crystal & symmetry & method & remark & result \\
\hline
RuRh2H8 & P4/mmm & r²SCAN & - & conventional cell volume 72.93 Å³; number of formula units Z 1 \\
tetragonal Au4Zn4Ge & I4/mmm, no. 139 & HSE & - & cell volume (Z = 2) 295.8 Å³ \\
hexagonal TeS2 & P63/mmc, no. 194 & rev-vdW-DF2 & - & volume of the conventional unit cell 147.3 Å³; number of atoms in the cell 6; volume per atom 24.55 Å³ \\
tetragonal Ba2CdH6 & I4/mmm, no. 139 & LDA & - & unit-cell volume 244.7 Å³; number of atoms in the cell 18 \\
tetragonal Lu2SiSe & P4/mmm, no. 123 & GGA-PBEsol & - & unit cell volume 87.03 Å³; number of formula units Z 1; volume per atom 21.76 Å³ \\
tetragonal WPt2Ni & I-4m2, no. 119 & EAM (force field) & doubtful: it relaxed to a cell whose proportions differ from the given one's by over 8% & cell volume V 116.2 Å³; number of formula units Z 2; volume per atom 14.53 Å³ \\
MnSiS4 & C2/m & r2SCAN+rVV10 & - & volume of the unit cell 219.8 Å³; number of atoms in the cell 12 \\
RbTaO3 & Pm-3m & r2SCAN+rVV10 & - & volume of the unit cell 65.10 Å³; number of atoms in the cell 5; volume per atom 13.02 Å³ \\
tetragonal In3GaP4 & P-4m2, no. 115 & vdW-DF2 & - & unit-cell volume 215.3 Å³; number of formula units Z 1 \\
trigonal Pd2AuGaO5 & P-3m1, no. 164 & r²SCAN & - & unit cell volume (18 atoms) 217.3 Å³ \\
rhombohedral Ti2Cr2C3N & R-3m, no. 166 & vdW-DF2 & - & unit cell volume (hexagonal axes) 231.1 Å³; number of formula units Z 3 \\
β-Si3N4 & P63/m, no. 176 & r2SCAN+rVV10 & - & unit cell volume (Z = 2) 145.1 Å³ \\
Th2NF5 & I41/amd & r2SCAN+rVV10 & - & conventional cell volume 455.7 Å³; number of formula units Z 4; volume per atom 14.24 Å³ \\
trigonal Ni5Cu3Al4 & P3m1, no. 156 & GGA-PBEsol & - & cell volume V 138.6 Å³; number of formula units Z 1 \\
orthorhombic ZrSiO4 & Cmmm, no. 65 & AM05 & - & unit cell volume 124.1 Å³; number of formula units Z 2; volume per atom 10.34 Å³ \\
tetragonal Ca5GeSi2 & I4/mcm, no. 140 & r²SCAN & - & cell volume 865.9 Å³; number of formula units Z 4 \\